formula  space group  theory  remark  result
BeDyCsTe3  #63  HSE06 hybrid DFT  4f levels left out  calculated minimum direct band gap 2.07 eV; calculated band-gap energy (incl. SOC) 1.75 eV
HfSi2O6  #15  HSE06 hybrid DFT  -  calculated minimum direct band gap 7.48 eV; density 4.78 g/cm3; E_hull (compound itself excluded from the hull) 44 meV/atom
Al3MnSb3Se  #160  HSE06 hybrid DFT  -  calculated minimum direct band gap 1.75 eV; density 4.21 g/cm3
PtCs2H4  #136  HSE06 hybrid DFT  -  calculated minimum direct band gap 4.43 eV; calculated band-gap energy (incl. SOC) 4.09 eV; calculated minimum direct band gap with spin-orbit coupling 4.13 eV
Re2WHfN6  #20  HSE06 hybrid DFT  -  calculated minimum direct band gap 0.54 eV
KZnMnBr5  C2/c  HSE06 hybrid DFT  -  calculated minimum direct band gap 4.48 eV
Y3Mg2TiS8  R-3m  HSE06 hybrid DFT  -  calculated minimum direct band gap 2.36 eV
Ga3ZnNaGeTe4  #198  HSE06 hybrid DFT  -  calculated minimum direct band gap 1.38 eV
La2BaO4  #227  HSE06 hybrid DFT  -  calculated minimum direct band gap 4.84 eV; calculated band-gap energy (incl. SOC) 4.80 eV
PdTiSe2  C2/m  r²SCAN+rVV10  -  calculated minimum direct band gap 0.74 eV
Be2MgSrH8  #147  HSE06 hybrid DFT  -  calculated minimum direct band gap 5.79 eV; calculated band-gap energy (incl. SOC) 5.34 eV
TaGaZn2N4  #61  HSE06 hybrid DFT  -  calculated minimum direct band gap 3.50 eV; calculated band-gap energy (incl. SOC) 3.43 eV